Within r²SCAN, orthorhombic KNaReH$_9$ [Pnma] is found to have a bulk modulus B of 23 GPa.

Within r²SCAN, Y4Ag3In2 [C2/m] is found to have a bare conduction-electron plasma energy E$_p$ of 2.72 eV, a minimum unscreened ħω_p over polarizations of 2.31 eV, a lowest plasmon frequency of 11.75 eV, a quasi-static Q$_{LSPR}$ (−ε$_1$/ε$_2$) at 633 nm of 0.10, a solar absorptance of an opaque sample of 44 % and a T$_{vis}$ of a 10 nm film of 28 %.